Computed values

TaRhCoPt (space group Pmmm), uniaxial strain ∥ [001]: -1%
functional: PBEsol+DMFT
Sommerfeld coefficient: 12.844 mJ/(mol K²)

LaSmRh4Si4 (space group Cmmm), biaxially strained by +0.5% in the (010) plane
functional: PBEsol+DMFT
Sommerfeld coefficient: 13.97 mJ/(mol K²)